According to GGA-PBEsol, ordered Mg0.5Cd0.5HfO3 (space group Amm2, No. 38) has a direction-averaged hole mass mh (harmonic mean) of 0.817 m_0 and a maximum zone-centre vibrational frequency of the computational cell of 684.7 cm-1.
At the r²SCAN level, Mg6TiO8 (space group Fm-3m, No. 225) shows a direction-averaged hole mass mh (harmonic mean) of 2.018 m_0.
According to GGA-PBEsol, Cs3RbS2 (space group P-4m2) has a direction-averaged hole mass mh (harmonic mean) of 1.920 m_0, a Hill shear modulus of 6.55 GPa, a VRH-averaged elastic modulus E of 17.30 GPa, an elastic constant C11 of 24.42 GPa and an elastic constant C12 of 13.97 GPa.
According to LDA, B4AsP3 (space group Cm, No. 8) has a direction-averaged hole mass mh (harmonic mean) of 0.358 m_0 and an enthalpy of mixing ΔH_mix from the P63mc end members BP and BAs of 12.22 meV per atom.
According to HSE, magnesium orthogermanate (space group C2/m, No. 12) (remark: doubtful) has a direction-averaged hole mass mh (harmonic mean) of 3.586 m_0.
According to r2SCAN+rVV10, ordered Cd0.6Zn0.4Se0.8Te0.2 (space group R3m, No. 160) (remark: doubtful: the gap is so narrow that the bands may be inverted) has a direction-averaged hole mass mh (harmonic mean) of 0.250 m_0.
According to TPSS, ordered Sn0.5Ge0.5S0.5Te0.5 (space group Pm, No. 6) has a direction-averaged hole mass mh (harmonic mean) of 0.276 m_0.
At the GGA-PBEsol level, Cu3Sc3SeS5 (space group P31m, No. 157) shows a direction-averaged hole mass mh (harmonic mean) of 0.474 m_0, an elastic constant C11 of 96.76 GPa, an elastic constant C12 of 65.60 GPa, an elastic constant C13 of 51.84 GPa and an elastic constant C33 of 68.23 GPa.